Calculated properties

| Compound | Space group | System | Method | Remark | Result |
|---|---|---|---|---|---|
| Lu$_{2}$Zn$_{17}$ | No. 194 | - | DFT-r2SCAN | - | DOS(E$_{F}$) 0.24 per eV per atom |
| Co$_{2}$Nb$_{2}$TaZr | No. 42 | - | DFT-r2SCAN | - | 44 component of the elastic stiffness tensor in Voigt notation 41.5 GPa; 55 component of the elastic stiffness tensor in Voigt notation 53.6 GPa; 66 component of the elastic stiffness tensor in Voigt notation 52.5 GPa |
| AgCoInPd | No. 47 | - | DFT-HSE06 | - | lowest optical phonon frequency at Γ (imaginary shown as negative) 97.91 cm-1 |
| CaCo$_{2}$PSi | No. 107 | - | DFT-r2SCAN | - | imaginary part of the dielectric constant at a wavelength of 633 nm 12 |
| Co$_{2}$La$_{2}$Te | No. 194 | - | DFT-r2SCAN | - | avg. Bader charge (La) 1.49 e; avg. Bader charge (Co) -0.86 e; avg. Bader charge (Te) -1.25 e |
| karrooite (MgTi2O5) | Cmcm | Ti on Mg's site | DD-RSH-CAM | further charges may be stable | (2+/+) defect level above the top of the valence band 4.14 eV; (2+/+) defect level below the bottom of the conduction band 1.78 eV |
| Cu$_{2}$SSe$_{2}$Si | No. 36 | - | DFT-r2SCAN | - | average Cu vibrational frequency ω$_{av}$ 120 cm-1; average Si vibrational frequency ω$_{av}$ 343 cm-1; average Se vibrational frequency ω$_{av}$ 165 cm-1; average S vibrational frequency ω$_{av}$ 271 cm-1 |
| AgBaBi$_{2}$Zn | No. 119 | - | r2SCAN+rVV10 | - | Drude plasma frequency 3.67 eV; r.m.s. Fermi speed 6.54 ×10⁵ m/s; figure of merit ρ$_{0λ}$ 25.3 ×10⁻¹⁶ Ω m²; ω$_{p}$,min 3.11 eV; highest plasma frequency ω$_{p}$ in any direction 4.59 eV; best-axis ρλ 18.1 ×10⁻¹⁶ Ω m² |
| film of P6$_{3}$mc CdS(0001)A on Cmm2 V$_{2}$MoO$_{8}$(010) | - | - | r2SCAN+rVV10 | - | W$_{sep}$ 0.50 J/m^2; minimum atom–atom distance between film and substrate 2.41 Å; interface dipole Δ -1.52 eV |
| MgZn4S5 | P3m1 | S vacancy, site 1a at 0 0 0.13, in the growth that favours it most | r2SCAN with HSE06 band edges | - | defect formation energy at the valence band maximum (q = +2) -1.41 eV; defect formation energy at the valence band maximum (q = +1) 0.81 eV; defect formation energy at the valence band maximum (q = 0) 2.16 eV; defect formation energy at the valence band maximum (q = -1) 5.28 eV; defect formation energy at the valence band maximum (q = -2) 8.62 eV |
| I$_{6}$LiNa$_{2}$Np | No. 146 | - | r2SCAN+rVV10 | - | valence-band effective DOS at 300 K 1.2e+20 cm⁻³; VB1–VB2 splitting in the spin channel of the VBM 0.10 eV; absolute energy difference between the majority- and minority-spin VBMs 1.21 eV |
| FePdSb$_{6}$ | No. 12 | - | DFT-r2SCAN | - | bulk modulus K 88 GPa |